Calculated properties

| Formula | Space group | Method | Hull distance [meV per atom] | Cohesive energy of the solid [eV atom⁻¹] | Density of states at the Fermi level [per eV per atom] | Bare electronic specific heat coefficient γ [mJ/(mol K²)] | Density ρ [g/cm^3] | ΔE_f with SOC [eV atom⁻¹] |
|---|---|---|---|---|---|---|---|---|
| Ta4MnC2S4 | P2/m | DFT (r2SCAN) | 23 | 6.67 | 0.26 | 6.7 | 9.15 | -1.019 |